Simulation summary

Compound & Space group & Method & Remark & n-type doping limit (E_CBM − EF) [eV] \\
\hline
cubic MoAl₆Cd₄O₁₆ & I4̄3m, No. 217 & r2SCAN with HSE06 band edges & only lower bounds & -0.07 \\